Crystal & Symmetry & System & Functional & Remark & Relaxation energy (hole capture at charge 0) [eV] & Mean phonon energy (hole capture at charge 0) [meV] & Lower bound on the Huang Rhys factor (hole capture at charge 0) \\
\hline
silver hexafluorotitanate & P4$_{2}$/mnm, No. 136 & Nb$_\text{Ti}$ & r2SCAN with HSE06 band edges & further charges may be stable & 0.94 & 56 & 16.7 \\